{"formula": "orthorhombic Eu3NbN4", "sg": "Fmm2, No. 42", "xc": "DFT-r2SCAN", "energy above hull [meV/atom]": 0.0, "cohesive energy [eV/atom]": 5.35, "states at Fermi level [per eV per atom]": 0.99, "unenhanced Sommerfeld coefficient [mJ/(mol K²)]": 18.72, "density [g/cm³]": 8.01}
{"formula": "orthorhombic NaNiUSe3", "sg": "Cmcm, No. 63", "xc": "DFT-r2SCAN", "energy above hull [meV/atom]": 27, "cohesive energy [eV/atom]": 4.34, "states at Fermi level [per eV per atom]": 0.36, "unenhanced Sommerfeld coefficient [mJ/(mol K²)]": 5.10, "density [g/cm³]": 6.49, "formation energy with spin-orbit coupling [eV/atom]": -1.213}